First-principles data

HfLi2S3 [Immm, No. 71] was studied in rev-vdW-DF2, where its unit-cell volume (Z = 2) equals 207.2 Å³.
NaCl-type YAs was studied in AM05, where its unit-cell volume (Z = 4) equals 190.3 Å³.
Within r²SCAN+rVV10, Pr3Si2S8I [C2/c] is found to have a unit-cell volume of 1349 Å³ and a number of formula units Z of 4.
Within r²SCAN, NiThSi [I41md, No. 109] is found to have a unit-cell volume (Z = 4) of 232.9 Å³.
Within PET-MAD-S 1.6 (machine-learned potential), B11 AgTi [P4/nmm, No. 129] is found to have a unit-cell volume (Z = 2) of 68.92 Å³.
Within r²SCAN, TaGe [P-6m2] is found to have a unit-cell volume (2 atoms) of 33.58 Å³.
CaBaNI [R-3m, No. 166] was studied in r²SCAN+rVV10, where its unit-cell volume (hexagonal axes) equals 635.8 Å³ and its number of formula units Z equals 6.
NdNi2Sb2 [P4/nmm] was studied in PBEsol, where its unit-cell volume equals 192.2 Å³ and its number of formula units Z equals 2.
As2TeO8 [P21/c] was studied in r²SCAN+rVV10, where its unit-cell volume (44 atoms) equals 499.8 Å³.
Within r²SCAN, at 300 K with vibrations, GdB6 [Pm-3m, No. 221] is found to have a unit-cell volume (7 atoms) of 69.93 Å³.
CeTiGe [I4/mmm] was studied in PBEsol, where its unit-cell volume equals 249.9 Å³, its number of formula units Z equals 4 and its volume per atom equals 20.82 Å³.
Within r²SCAN+U, Fe2CuNaO4 [P-3m1, No. 164] is found to have a unit-cell volume of 88.16 Å³, a number of formula units Z of 1 and a volume per atom of 11.02 Å³.
Within HSE06+D3(BJ), Zr2SiAsTe2 [P-4m2] is found to have a unit-cell volume (6 atoms) of 126.2 Å³ and a volume per atom of 21.04 Å³.
AlPtW [P4/nmm, No. 129] was studied in PET-OMat-S (machine-learned potential), where its unit-cell volume (Z = 2) equals 92.81 Å³ and its volume per atom equals 15.47 Å³.
Rb2TiF5 [Immm] was studied in PBEsol, where its unit-cell volume (Z = 2) equals 295.3 Å³ and its volume per atom equals 18.45 Å³.
Within r²SCAN, Co2Mg [Fd-3m, No. 227] is found to have a unit-cell volume (24 atoms) of 318.0 Å³ and a volume per atom of 13.25 Å³.
Within PBEsol, HgFeLa2O6 [R-3, No. 148] (remark: doubtful) is found to have a unit-cell volume (hexagonal axes) of 391.7 Å³ and a number of formula units Z of 3.
Within r²SCAN, Zn5CdSr3O9 [Cc, No. 9] is found to have a unit-cell volume of 1053 Å³, a number of atoms in the cell of 72 and a volume per atom of 14.63 Å³.
ZnBe3Po4 [I-42m, No. 121] was studied in r²SCAN, where its unit-cell volume equals 428.2 Å³, its number of formula units Z equals 2 and its volume per atom equals 26.76 Å³.
Pb3Te2Br2 [C2/m, No. 12] was studied in r²SCAN+rVV10, where its unit-cell volume equals 501.3 Å³, its number of formula units Z equals 2 and its volume per atom equals 35.81 Å³.
Within r²SCAN, FeSrSi [P4/nmm, No. 129] is found to have a unit-cell volume of 144.5 Å³ and a number of atoms in the cell of 6.
Within r²SCAN, PbCdSn2Se4 [P2/m] is found to have a unit-cell volume of 214.4 Å³, a number of formula units Z of 1 and a volume per atom of 26.80 Å³.
Pd4Y5 [Cmcm, No. 63] was studied in r²SCAN, where its unit-cell volume equals 877.7 Å³ and its number of formula units Z equals 4.
CaBeSi2As4 [I-4] was studied in PBEsol, where its unit-cell volume equals 361.1 Å³ and its number of formula units Z equals 2.
Within r²SCAN+rVV10, C12H17PS3 [P21, No. 4] is found to have a unit-cell volume of 664.6 Å³ and a number of formula units Z of 2.
Within HSE06, WMoHf4Si4 [P4/m, No. 83] is found to have a unit-cell volume of 165.5 Å³ and a number of atoms in the cell of 10.
Au5Ta [P-62m, No. 189] was studied in PBEsol, where its unit-cell volume (Z = 1) equals 101.5 Å³.
Ba5ZnCd5 [Amm2] was studied in PBEsol, where its unit-cell volume (22 atoms) equals 734.2 Å³ and its volume per atom equals 33.37 Å³.
Ca2IrSi [Amm2] was studied in r²SCAN, where its unit-cell volume equals 193.0 Å³ and its number of formula units Z equals 2.
Mn5F6 [P-31m, No. 162] was studied in r²SCAN+U, where its unit-cell volume equals 256.7 Å³ and its number of formula units Z equals 1.
Within LDA, ScYO3 [P63/mmc, No. 194] is found to have a unit-cell volume of 129.1 Å³, a number of atoms in the cell of 10 and a volume per atom of 12.91 Å³.
TaSbO3 [F-43m, No. 216] was studied in r²SCAN+D4, where its unit-cell volume equals 1194 Å³ and its number of formula units Z equals 16.